tetragonal Pt5GaP (P4/mmm) / DFT-r2SCAN / reflectance (450 nm): 62 % / reflectance (550 nm): 61 % / reflectance (633 nm): 61 % / reflectance (650 nm): 61 %
BaAuIn2Ga (I4mm) / DFT-r2SCAN / mean Bader basin volume (Ba): 27.2 Å³ / mean Bader basin volume (Au): 29.3 Å³ / mean Bader basin volume (In): 24.9 Å³ / mean Bader basin volume (Ga): 22.9 Å³
orthorhombic CeSn7O16 (Fmmm) / DFT-HSE06 / calculated band gap with spin-orbit coupling: 3.23 eV / density: 6.82 g/cm³ / energy above competing phases: 55 meV/atom
PdAu8 (I4/mmm) / DFT (LDA) (remark: doubtful: it includes the strain energy of another functional's geometry) / energy of formation: -0.01 eV/atom
Na2YInO4 (P2/m) / DFT-r2SCAN / mean Bader basin volume (Na): 8.2 Å³ / mean Bader basin volume (Y): 12.1 Å³ / mean Bader basin volume (In): 12.3 Å³ / mean Bader basin volume (O): 15.9 Å³
cubic Cs2NaCuCl6 (Fm-3m) / r2SCAN+rVV10 / field gradient Vzz (Cs): -0.013 ×10²¹ V/m² / field gradient's asymmetry (Cs): 0.00 / quadrupole coupling size (Cs): 0.0011 MHz / highest NQR line (Cs): 0.0002 MHz / field gradient Vzz (Na): 0.00 ×10²¹ V/m² / field gradient Vzz (Cu): 0.02 ×10²¹ V/m²
amorphous silicon hafnium yttrium oxide (Si0.47Hf0.32Y0.21O1.895) / r2SCAN+rVV10 (remark: a learned potential made the glass; this method failed its lab check; its conductivities tend to be low) / Allen-Feldman thermal conductivity (100 K): 0.354 W/(m K) / Allen-Feldman thermal conductivity (150 K): 0.475 W/(m K) / Allen-Feldman thermal conductivity (200 K): 0.559 W/(m K) / Allen-Feldman thermal conductivity (250 K): 0.620 W/(m K) / Allen-Feldman thermal conductivity (400 K): 0.726 W/(m K) / Allen-Feldman thermal conductivity (500 K): 0.763 W/(m K)
orthorhombic Sr2Mg3 (Fdd2) / DFT-r2SCAN / bulk modulus: 22 GPa